Calculated properties

monoclinic MnCr₃(PO₄)₄ in Pm by r2SCAN+U shifted to the HSE06 gap => threshold energy for direct absorption of 1 per micrometer 2.93 eV, computed absorption onset energy minus bandgap 0.04 eV, threshold energy for direct absorption of 10 per micrometer 5.22 eV, optical absorption coefficient for vertical transitions at a wavelength of 589 nm 0.00 per μm, ideal solar cell efficiency η (thickness L = 0.5 μm, direct absorption) 4.8 %